Simulation summary

We ran DFT-PBEsol on C15 NbCo2 (+3% uniaxial strain along [001]) and found that its near-Fermi-level density of states (DOS, window half-width ≈ 0.2 eV) is 1.585 states/eV per atom, its strain energy per atom is 9.229 meV atom⁻¹ and its axial stress under uniaxial loading (tensile positive) is 7.849 GPa.